{"formula": "LaCoIrO6", "sg": "P312, No. 149", "xc": "r2SCAN+U", "electron mass (in the ab plane) [m_e]": 9.3, "electron mass (along c) [m_e]": 6.3}